formula; space group; functional; remark; result
Ni5Zn4; I4/mmm; r2SCAN; -; "mean Bader charge on nickel atoms -0.17 e; mean Bader charge on zinc atoms 0.21 e"
Ta-Os-Rh compound TaOsRh2; No. 123; PBEsol; -; volume 14.4 A^3/atom
Mn-Au compound Mn3Au4; No. 139; r2SCAN; -; magnetic moment per atom 0.00 Bohr magnetons per atom
gallium telluride Ga7Te10; No. 155; r²SCAN+rVV10 with the gap of HSE06, with independent particles; -; largest principal refractive index at 1550 nm 3.07
cubic GaSb(100)/tetragonal ZnSnAs2(100) heterostructure, lattice match 3; -; r²SCAN+rVV10 with HSE06 band edges; not checked against measurements; "VBO (film − the substrate) 0.32 eV; CBO (film − the substrate) 0.30 eV"
Pm-3m HoRh(110) on R-3m TlBiTe2(10-14); -; r²SCAN+rVV10; this method failed a lab check: work of separation; work of separation 1.76 J/m²
MgAlNbWN4; P3m1; HSE06; -; calculated Eg 0.74 eV
cadmium beryllium selenide CdBeSe2; No. 33; r2SCAN; -; "mean Bader charge on cadmium atoms 0.82 e; mean Bader charge on beryllium atoms 1.64 e; mean Bader charge on selenium atoms -1.23 e"